crystal; symmetry; functional; remark; energy of formation [eV per atom]
Na₂TlInBr₄; P2/m; MACE-MPA-0 (machine-learned potential); -; -1.3
Dy₃PbC; Pm3̄m; r2SCAN meta-GGA; -; -0.7
Y₃ScZn; Cmcm; r2SCAN meta-GGA; -; -0.1
Sr₆Mg₇H₂₆; C2/m; r2SCAN meta-GGA; -; -0.5
NbCrW₄CN₅; Pm; GGA-PBEsol; -; -0.5
CaLaSe₂; R3̄m; HSE06 hybrid DFT; doubtful: it includes the strain energy of another functional's geometry; -2.2
Sc4CoRh3; Pmmm; r2SCAN meta-GGA; -; -0.9
PaInPb₂; P4/mmm; r2SCAN meta-GGA; -; -0.2
Ir₃S₈; R3̄; HSE06 hybrid DFT; doubtful: it includes the strain energy of another functional's geometry; -0.4
CaRuO₄; Pbcn; r2SCAN meta-GGA; -; -1.8
LiLa₂O₂(AsO₄); P2/c; r2SCAN meta-GGA; -; -2.8
RbTi2OSe2; P4/mmm; r2SCAN meta-GGA; -; -1.9
Re₅CoN₂; Pmm2; r2SCAN meta-GGA; -; 0.0
Mg₃Zn₄Ga₄; Immm; r2SCAN meta-GGA; -; -0.1
ZnPbBiSb; R3m; r2SCAN+rVV10; -; 0.1
C₉H₈BrNO₂; P1̄; r2SCAN+rVV10; -; -0.1
PdPt₂B; Imma; r2SCAN meta-GGA; -; -0.2
MgZn₆S₇; R3m; GGA-PBEsol; -; -0.9
calcium thiogallate; Fddd; r2SCAN meta-GGA; -; -1.3
Ga9Sb13; Amm2; r2SCAN+rVV10; -; -0.1
NiPd₆In₅; Immm; r2SCAN meta-GGA; -; -0.5
CaLaPdAu; F4̄3m; r2SCAN meta-GGA; -; -0.8
ScLa2Zn3; P4/mmm; DFT-LDA; -; -0.3
MgScZr; P4/nmm; optB88-vdW; -; 0.0
CuZnCoF₆; C2/c; r2SCAN+U; -; -2.2
C₁₉H₁₂ClN₃O; P1̄; r2SCAN+rVV10; -; 0.0
TaNi2Cu; I4/mmm; GGA-PBEsol; -; -0.2
CdHgZn2S4; I-4; r2SCAN meta-GGA; -; -0.8
C₁₅H₁₄BrN₂O₃V; Pc; r2SCAN+rVV10; -; -0.3
Pd₃GeSi₂; P4/mmm; HSE06 hybrid DFT; doubtful: it includes the strain energy of another functional's geometry; -0.4
BaSbO3; C2/m; HSE06 hybrid DFT; -; -2.1
SrMg(TeO3)2; Pnma; r2SCAN meta-GGA; -; -2.0